Computed values

Ti2TeS3 [No. 6] by r2SCAN+rVV10 => elastic constant C46 -2.5 GPa
Bi2PdHfSe6 [No. 11] by r2SCAN+rVV10 => density 7.69 g/cm³, signed distance to the hull of all other phases (positive above) 55 meV/atom, cohesive energy 3.95 eV atom⁻¹
Fe6GaCd [No. 123] by LAK (remark: doubtful: it includes the strain energy of another functional's geometry) => E_form 0.2 eV atom⁻¹
Ba2YGeS5 [No. 36], hole carriers by r2SCAN+SOC (remark: The undoped crystal's own electrons and holes change the coefficient by 10 μV/K or more up to 10²¹ per cm³ at 300 K, up to 10²¹ at 600 K and up to 10²¹ at 900 K, and the second set's often at heavier doping and lower temperature too. Those values, of which some even have their sign reversed, hang on the overlap, and on giving electrons and holes the same relaxation time. r2SCAN can close a real gap. HSE06 gives these bands no gap) => Seebeck coefficient (1e+18 cm⁻³ doping, 300 K) 2 μV K⁻¹, Seebeck coefficient (1e+19 cm⁻³ doping, 300 K) 2 μV K⁻¹, Seebeck coefficient (1e+20 cm⁻³ doping, 300 K) -1 μV K⁻¹, Seebeck coefficient (1e+21 cm⁻³ doping, 300 K) -3 μV K⁻¹
KNaTlPO4 [I-4] by DSH => calculated band gap 6.5 eV
MnSb3 [No. 204] by r2SCAN+DMFT at 600 K with a fixed double counting, paramagnetic, with an assumed rate for phonons => dc resistivity ρ at T = 600 K (DMFT) 185 μΩ·cm, S (DMFT, 600 K) -19.2 μV K⁻¹
Y6Si2SbTe3 [C2/m] by r2SCAN+rVV10 => atomic volume 28 Å3/atom
EuNi2Si2 [No. 139] by r²SCAN => net spin moment 0.0 μ_B/atom
ZnCrO2 [No. 65] by GGA-PBEsol => highest Gamma-point phonon wavenumber of the calculated cell 545.9 1/cm
RuIrPdPt [No. 99] by r²SCAN => interband part of Im ε(ω) at a photon energy of 0.5 eV 211, interband part of Im ε(ω) at a photon energy of 0.75 eV 149, interband part of Im ε(ω) at a photon energy of 1 eV 97, interband part of Im ε(ω) at a photon energy of 1.25 eV 71, interband part of Im ε(ω) at a photon energy of 1.5 eV 58, interband part of Im ε(ω) at a photon energy of 2 eV 29
hexagonal La2O3 [No. 164], Ta(La) defect, growth conditions most conducive to defect formation by r2SCAN with HSE06 band edges (remark: further charges may be stable) => E_f(q = +2, EF = E_VBM) -5.69 eV, E_f(q = 0, EF = E_VBM) 2.86 eV, E_f(q = -1, EF = E_VBM) 7.53 eV, E_f(q = -2, EF = E_VBM) 12.07 eV, E_f(q = -3, EF = E_VBM) 16.81 eV, E_f(q = -4, EF = E_VBM) 21.62 eV
K2Au2P2Se6 [No. 12] by r2SCAN+rVV10 shifted to the HSE06 gap => index of refraction at 589 nm for light polarized 4° from the c-axis 2.75, index of refraction at 589 nm approximately perpendicular to the bc-plane 2.80, refractive index along the b axis at 589 nm 2.98